Q: What does PBEsol+DMFT give for VCo₃ (space group P6₃/mmc, #194)?
A: The electronic specific heat coefficient is 9.604 mJ/(mol K²).

Q: What does r2SCAN+rVV10 give for ordered Hg₀.₅Cd₀.₅S (space group I4̄2d, #122)?
A: The isochoric molar heat capacity at 50 K is 20.0 J/(mol K), the isochoric molar heat capacity at 100 K is 31.6 J/(mol K), the isochoric molar heat capacity at 200 K is 43.0 J/(mol K), the isochoric molar heat capacity at 298 K is 46.6 J/(mol K), the isochoric molar heat capacity at 600 K is 49.0 J/(mol K) and the isochoric molar heat capacity at 1000 K is 49.6 J/(mol K).

Q: What does DFT (PBEsol) give for copper indium sulfide (CuInS2) (space group R3m, #160)?
A: The lowest zone-center optical phonon frequency (negative if imaginary) is 41.68 1/cm, the average linear CTE at 300 K is 8.137 ppm/°C, the linear thermal expansion coefficient perpendicular to the c axis at 300 K is 7.574 ppm/°C, the linear thermal expansion coefficient parallel to the c axis at 300 K is 9.264 ppm/°C, the heat-capacity-weighted average of the mode Grüneisen parameters at 300 K is 0.937 and the isobaric heat capacity at 300 K is 92.48 J/(mol K).

Task: estimate the r2SCAN meta-GGA result for TiAu₂Zn₆ (space group C2/m, #12).
Answer: energy above the ground-state hull 69 meV/atom, E_coh per atom 2.43 eV atom⁻¹, D(EF) 0.31 per eV per atom, Sommerfeld parameter γ from the bare DOS at EF 6.57 mJ/(mol K²), ρ 9.92 g/cc and DFT+SOC formation energy -0.181 eV atom⁻¹

Q: What does r2SCAN+rVV10 give for FrK2Au3Bi2 (space group R-3m)?
A: The isochoric molar heat capacity at 50 K is 137.6 J/(mol K), the isochoric molar heat capacity at 100 K is 178.4 J/(mol K), the isochoric molar heat capacity at 200 K is 193.6 J/(mol K), the isochoric molar heat capacity at 298 K is 196.8 J/(mol K), the isochoric molar heat capacity at 600 K is 199.2 J/(mol K) and the isochoric molar heat capacity at 1000 K is 199.2 J/(mol K).

Task: estimate the PBEsol+DMFT result for L12 TiCo3 (space group Pm-3m) (+2.4% uniaxial strain along [111]).
Answer: electronic specific heat coefficient 24.128 mJ/(mol K²)

Task: estimate the PBEsol+DMFT result for Fe3Se2 (space group Cmcm).
Answer: electronic specific heat coefficient 87.25 mJ/(mol K²)

Task: estimate the PBEsol+DMFT result for Nb₂Mn (space group I4/mmm, #139).
Answer: electronic specific heat coefficient 4.695 mJ/(mol K²)